Calculated properties

At the GGA-PBEsol level, CsHgInBr6 (P312) (keeping the CsHgInCl6 lattice) (remark: without LO-TO splitting) shows a top optical phonon of 205 cm-1.